First-principles data

We ran r2SCAN meta-GGA on CuLa2Ca [Cmcm, no. 63] and found that its L* (CIELAB colour) is 84, its CIE a* is -4, its CIELAB b* is 9 and its metric chroma C*_ab is 10.

When In3Ni2 [P-3m1, no. 164] (temperature: 300 K) is calculated with r2SCAN meta-GGA, the cubic-to-harmonic force ratio in percent at classical thermal displacements is 19, the percent of heat-carrying phonon scattering due to four-phonon processes is 7 and the coherence contribution to lattice thermal conductivity in percent is 5.

We ran GGA-PBEsol on ZnPt2Ba2 [Immm, no. 71] and found that its average DOS within approximately ±0.2 eV of the Fermi level is 0.608 states/eV per atom, its Hill-averaged shear modulus G_H is 22.02 GPa, its Young's modulus (Voigt–Reuss–Hill average) is 58.93 GPa, its isotropically averaged Drude plasma energy is 4.079 eV, its ⟨ρλ⟩ (orientational average) is 16.24 10⁻¹⁶ Ω m² and its Hill-averaged Poisson ratio is 0.338.

When SnCuLa3Se7 [P6_3, no. 173] is calculated with TASK, the calculated minimum direct band gap is 1.960 eV.

When Mn2Co4In3Ga3 [I4/mmm] is calculated with GGA-PBEsol, the average DOS within approximately ±0.4 eV of the Fermi level is 0.647 states/eV per atom, the degree of spin polarisation around E_F is -12.09 %, the Hill-averaged shear modulus G_H is 53.63 GPa, the Young's modulus (Voigt–Reuss–Hill average) is 142.5 GPa, the highest Γ-point phonon frequency of the simulation cell is 254.2 cm-1 and the maximum spin magnetic moment on a single atom is 2.783 μ_B.

When a (130)-oriented surface of NiW3B3 [Cmcm, no. 63] (terminated by 2 B, with W2B beneath) is calculated with r2SCAN meta-GGA, the γ_surf is 3.04 J m⁻².

We ran r²SCAN+rVV10 on Np2RbCl7 [Cmmm, no. 65] and found that its calculated E_g^dir is 1.67 eV.

When C2H6N4S2 [C2/c] is calculated with r²SCAN+rVV10, the density-of-states mass of conduction electrons is 5.1 m_e, the effective density of states in the conduction band at 300 K is 2.9e+20 per cm³, the energy separation between the two lowest conduction bands is 0.00 eV, the hole effective mass is 5.3 m_e, the effective hole mass for density of states calculations is 5.2 m_e and the effective density of states in the valence band at 300 K is 3e+20 per cm³.

When ThIBr [P21/m] is calculated with r²SCAN+rVV10, the quadrupole asymmetry parameter for bromine is 0.33.

We ran HSE06 hybrid DFT on Y2Ir2In [Immm] (+1.5% biaxial strain in the (100) plane) and found that its softest optical mode frequency at q = 0 (negative if unstable) is 78.43 cm-1.

We ran HSE06 hybrid DFT on V3NaO7 [Pnma, no. 62] and found that its calculated E_g^dir is 1.62 eV.

We ran r2SCAN meta-GGA on Au2Ti4SiN2 [P6_3/mmc, no. 194] and found that its bulk modulus B is 180 GPa.

We ran PBEsol+SOC on AgNi4 [C2/m, no. 12] and found that its average DOS within approximately ±0.4 eV of the Fermi level is 1.406 states/eV per atom, its maximum spin magnetic moment on a single atom is 0.658 μ_B and its maximum magnitude of the site-projected orbital moment is 0.054 μ_B.

When interstitial In in In2(CN2)3 [R-3c] is calculated with r²SCAN with HSE06 band edges (remark: further charges may be stable), the E_ZPL (hole capture, initial charge +2) is 1.78 eV, the structural relaxation energy after a defect of charge +2 captures a hole is 0.95 eV, the average phonon energy for hole capture in charge state +2 is 62 meV, the lower bound on the electron–phonon coupling strength (Huang–Rhys S) for hole capture at defect charge +2 is 15.5, the classical barrier for nonradiative hole capture in charge state +2 is 0.18 eV and the luminescence band maximum for radiative capture of a hole by the defect with charge +2 is 0.83 eV.

When Ba5As3 [P6_3/mcm, no. 193] is calculated with r²SCAN+rVV10 (remark: has imaginary modes; may be too low, without LO-TO splitting), the high-frequency edge of the phonon DOS is 163 cm-1.

We ran r²SCAN+rVV10 on MoW3Te2Se6 [P-6m2, no. 187] (temperature: 300 K) and found that its frequency at 50% cumulative lattice thermal conductivity is 63 cm-1 and its frequency at 90% cumulative lattice thermal conductivity is 104 cm-1.

We ran PET-OMat-S (machine-learned potential) on ZnAu2SiTe4 [I-42m, no. 121] and found that its softest optical mode frequency at q = 0 (negative if unstable) is 14.52 cm-1.

We ran r2SCAN meta-GGA on Pd9Ti2Y [P4/mmm, no. 123] and found that its L* (CIELAB colour) is 82, its CIE a* is 4, its CIELAB b* is 5 and its metric chroma C*_ab is 6.

When Al12MgSc3 [P4/mmm, no. 123] is calculated with r2SCAN meta-GGA, the mean atoms-in-molecules (AIM) basin volume for Sc is 11.5 Å^3, the mean atoms-in-molecules (AIM) basin volume for Mg is 5.7 Å^3 and the mean atoms-in-molecules (AIM) basin volume for Al is 19.5 Å^3.

When a (111)-oriented surface of BiCa2O4 [Fd-3m, no. 227] (terminated by 1.5 O (out of 4 O), with Bi beneath, from the bulk band edges) is calculated with r2SCAN meta-GGA, the E_vac − E_VBM is 4.59 eV.

When HfBa2S2Se2 [I4/mmm, no. 139] is calculated with HSE06 hybrid DFT, the softest optical mode frequency at q = 0 (negative if unstable) is 57.54 cm-1.

When Cr2GaNa3Se6 [C2/m, no. 12] is calculated with r2SCAN meta-GGA, the gallium site moment is 0.05 μ_B and the chromium site moment is 2.95 μ_B.

We ran r²SCAN+rVV10 on amorphous B0.37Al0.29Si0.25Ti0.09O1.67 (remark: a learned potential made the glass) and found that its volumetric mass density is 2.377 g/cc, its Young's modulus E is 62.714 GPa, its average coordination number of the cations is 3.860, its average nearest-neighbor bond length is 1.638 Å and its energy of formation is -2.878 eV/atom.

When GaPSe3S [P1, no. 1] is calculated with r²SCAN and r²SCAN+rVV10, the largest linear electro-optic coefficient is 8.37 pm/V, the largest product of the cubed refractive index and the Pockels coefficient is 138 pm/V and the highest n³r normalized by the relative permittivity in the field direction is 15.4 pm/V.

When C2H6Cd [P2_1/c, no. 14] (strained +4.5% in shear between [010] and [100]) is calculated with r²SCAN+D3(BJ), the strain-induced change in total energy is 0.336 meV atom⁻¹ and the shear stress is 0.255 GPa.

We ran r2SCAN meta-GGA on the Te_Al defect in NbAlSr2O6 [Fm-3m, no. 225] (1/4 substitution) and found that its cell parameter a is 7.902 Å, its mean dopant-site bond length (CN = 6) is 2.086 Å and its atomic volume change ΔΩ/Ω_0 is 4.478 %.

When Ni5Pt2Co [Cmmm, no. 65] is calculated with EAM (force field), the Hill-averaged shear modulus G_H is 66.29 GPa, the Young's modulus (Voigt–Reuss–Hill average) is 179.6 GPa, the Hill-averaged Poisson ratio is 0.355, the isotropic aggregate V_P is 4.695 km s⁻¹, the transverse acoustic velocity v_T in polycrystalline form is 2.227 km s⁻¹ and the Θ_D (elastic) is 330.2 K.

When In4S3 [Pnnm, no. 58] (temperature: 600, bands: hse06, carriers: holes, doping: 19) is calculated with perturbation theory (r²SCAN), the electronic dielectric constant supplied to AMSET is 10.5.

When the (10-10) surface of Sc4Rh2NiGa [R-3m] (3.9 Å film) is calculated with r2SCAN meta-GGA, the average DOS within approximately ±0.2 eV of the Fermi level is 0.744 states/eV per atom.

When Bi6PdBa2 [P-3m1, no. 164] is calculated with r²SCAN+rVV10, the unsigned quadrupole coupling constant (QCC) of Pd is 22.6 MHz, the max. NQR freq. (Pd) is 6.79 MHz, the electric field gradient V_zz at Bi is 37.7 ×10²¹ V/m², the quadrupole asymmetry parameter for bismuth is 0.60, the unsigned quadrupole coupling constant (QCC) of Bi is 385 MHz and the max. NQR freq. (Bi) is 62.2 MHz.

We ran r²SCAN with HSE06 band edges on Pt vacancy in PtSi3P2 [P1] (site 1a at 0 0 0) and found that its (-1/0) defect level above the top of the valence band is 0.57 eV, its (-1/0) defect level below the bottom of the conduction band is 0.45 eV, its (-2/-1) defect level above the top of the valence band is 1.01 eV and its (-2/-1) defect level below the bottom of the conduction band is 0.01 eV.

We ran r²SCAN+rVV10 on SnInSbSe [R3m, no. 160] and found that its reflectance dip wavelength is 410 nm and its reflectance R(λ_dip) is 45 %.